First-principles data

Within PBEsol+DMFT, PdPt₂Co (space group P4/mmm) (in the CoPt₂Ni lattice) is found to have a Sommerfeld parameter γ of 30.908 mJ/(mol K²).
Within r²SCAN, BiIn₂Pt₃ (space group Cmcm) is found to have an E_hull of 7 meV atom⁻¹, a cohesion energy of 4.53 eV/atom, a density of states at the Fermi energy of 0.38 per eV per atom, an unrenormalized Sommerfeld coefficient γ0 of 5.46 mJ/(mol K²), a density ρ of 13.44 g cm⁻³ and an energy of formation including the spin-orbit interaction of -0.448 eV/atom.
Within r2SCAN+rVV10, ZrGeTe₄ (space group Cmc2₁) is found to have a vibrational entropy at 50 K of 39.6 J/(mol K), a vibrational entropy at 100 K of 102.6 J/(mol K), a vibrational entropy at 200 K of 190.8 J/(mol K), a vibrational entropy at 298 K of 247.8 J/(mol K), a vibrational entropy at 600 K of 350.4 J/(mol K) and a vibrational entropy at 1000 K of 426.0 J/(mol K).
Within r²SCAN, RhLa₂N₃ (space group Immm) is found to have an E_hull of 0.0 meV atom⁻¹, a cohesion energy of 5.71 eV/atom, a density of states at the Fermi energy of 0.35 per eV per atom, an unrenormalized Sommerfeld coefficient γ0 of 4.98 mJ/(mol K²) and a density ρ of 7.58 g cm⁻³.
Nb2Al3 (space group Fdd2) was studied in r²SCAN, where its E_hull equals 60 meV atom⁻¹, its cohesion energy equals 5.10 eV/atom, its density of states at the Fermi energy equals 0.53 per eV per atom, its unrenormalized Sommerfeld coefficient γ0 equals 6.20 mJ/(mol K²) and its density ρ equals 5.45 g cm⁻³.
Within r2SCAN+U+rVV10, Rb4Cu3Br10 (space group I4/mmm) is found to have an E_hull of 18 meV atom⁻¹, a density of states at the Fermi energy of 0.31 per eV per atom, an unrenormalized Sommerfeld coefficient γ0 of 12.2 mJ/(mol K²) and a density ρ of 4.58 g cm⁻³.
Within r²SCAN, Ir₂Sc₅ (space group C2/c) is found to have an E_hull of 37 meV atom⁻¹, a cohesion energy of 5.65 eV/atom, a density of states at the Fermi energy of 0.87 per eV per atom, an unrenormalized Sommerfeld coefficient γ0 of 14.35 mJ/(mol K²), a density ρ of 6.82 g cm⁻³ and an energy of formation including the spin-orbit interaction of -0.739 eV/atom.
Co₃HfB₂ (space group P6/mmm) was studied in PBEsol+DMFT, where its Sommerfeld parameter γ equals 6.774 mJ/(mol K²).
Pt₆IrNi (space group I4/mmm) was studied in r²SCAN, where its E_hull equals 34 meV atom⁻¹, its cohesion energy equals 5.75 eV/atom, its density of states at the Fermi energy equals 1.13 per eV per atom, its unrenormalized Sommerfeld coefficient γ0 equals 21.20 mJ/(mol K²), its density ρ equals 20.11 g cm⁻³ and its energy of formation including the spin-orbit interaction equals -0.010 eV/atom.
AuPt₈Ba₃ (space group R3m) was studied in r²SCAN, where its E_hull equals 69 meV atom⁻¹, its cohesion energy equals 5.23 eV/atom, its density of states at the Fermi energy equals 0.67 per eV per atom, its unrenormalized Sommerfeld coefficient γ0 equals 19.1 mJ/(mol K²), its density ρ equals 14.83 g cm⁻³ and its energy of formation including the spin-orbit interaction equals -0.602 eV/atom.
Within r2SCAN+U, Co3MnO8 (space group P63mc) is found to have a vibrational entropy at 50 K of 4 J/(mol K), a vibrational entropy at 100 K of 22 J/(mol K), a vibrational entropy at 200 K of 83 J/(mol K), a vibrational entropy at 298 K of 151 J/(mol K), a vibrational entropy at 600 K of 319 J/(mol K) and a vibrational entropy at 1000 K of 462 J/(mol K).
Within GGA-PBEsol, W₂VN₃ (space group P-62c) is found to have an orientation-averaged linear thermal expansion coefficient αL(300 K) of 5.189 ppm/K, a Grüneisen coefficient at a temperature of 300 K of 1.838, an isobaric heat capacity at 300 K of 115.86 J/(mol K) and an entropy at 298.15 K of 102.96 J/(mol K).
Ga₄Ir₃MgLa₂ (space group P-4m2) was studied in r²SCAN, where its E_hull equals 69 meV atom⁻¹, its cohesion energy equals 4.93 eV/atom, its density of states at the Fermi energy equals 0.77 per eV per atom, its unrenormalized Sommerfeld coefficient γ0 equals 18.1 mJ/(mol K²), its density ρ equals 9.82 g cm⁻³ and its energy of formation including the spin-orbit interaction equals -0.699 eV/atom.
terbium metaborate (TbB3O6) (space group Pbcn) was studied in r²SCAN, where its Cv(50 K) equals 18 J/(mol K), its Cv(100 K) equals 52 J/(mol K), its Cv(200 K) equals 103 J/(mol K), its Cv(298 K) equals 140 J/(mol K), its Cv(600 K) equals 202 J/(mol K) and its Cv(1000 K) equals 229 J/(mol K).
BiSrSb (space group P2₁/m) was studied in r2SCAN+rVV10, where its E_hull equals 24 meV atom⁻¹, its cohesion energy equals 3.19 eV/atom, its density of states at the Fermi energy equals 0.14 per eV per atom, its unrenormalized Sommerfeld coefficient γ0 equals 1.02 mJ/(mol K²), its density ρ equals 7.03 g cm⁻³ and its energy of formation including the spin-orbit interaction equals -0.752 eV/atom.
Within r²SCAN, VCoNiZn (space group P4mm) is found to have an E_hull of 54 meV atom⁻¹, a cohesion energy of 4.03 eV/atom, a density of states at the Fermi energy of 0.67 per eV per atom, an unrenormalized Sommerfeld coefficient γ0 of 6.32 mJ/(mol K²) and a density ρ of 8.20 g cm⁻³.
amorphous Ge32Te40Se28 was studied in r2SCAN+rVV10 (remark: a learned potential made the glass), where its S_vib(300 K) equals 5.32 k_B per atom and its phonon zero-point energy equals 23.6 meV atom⁻¹.
Within r2SCAN+rVV10, MoV₂Se₆ (space group C2/m) is found to have an E_hull of 85 meV atom⁻¹, a cohesion energy of 4.30 eV/atom, a density of states at the Fermi energy of 0.18 per eV per atom, an unrenormalized Sommerfeld coefficient γ0 of 3.87 mJ/(mol K²) and a density ρ of 6.02 g cm⁻³.
Within PBEsol+DMFT, Sn₂Co₃ (space group P4/mmm) (in the Co₃Ga₂ lattice) is found to have a Sommerfeld parameter γ of 36.060 mJ/(mol K²).
InTi (space group P4/mmm) was studied in r²SCAN, where its E_hull equals 0.0 meV atom⁻¹, its cohesion energy equals 3.80 eV/atom, its density of states at the Fermi energy equals 0.38 per eV per atom, its unrenormalized Sommerfeld coefficient γ0 equals 1.78 mJ/(mol K²) and its density ρ equals 6.98 g cm⁻³.
Within PBEsol+DMFT, Al₂Co₃Ti (space group P4/mmm) is found to have a Sommerfeld parameter γ of 17.586 mJ/(mol K²).
ordered Y₂Co₂In₀.₅Ga₀.₅ (space group C2) was studied in PBEsol+DMFT, where its Sommerfeld parameter γ equals 16.630 mJ/(mol K²).
CoInCu4 (space group Pm) was studied in PBEsol+DMFT, where its Sommerfeld parameter γ equals 23.448 mJ/(mol K²).
SnSr₄Te₅ (space group I4) was studied in r2SCAN+rVV10, where its Cv(50 K) equals 143 J/(mol K), its Cv(100 K) equals 212 J/(mol K), its Cv(200 K) equals 239 J/(mol K), its Cv(298 K) equals 245 J/(mol K), its Cv(600 K) equals 248 J/(mol K) and its Cv(1000 K) equals 249 J/(mol K).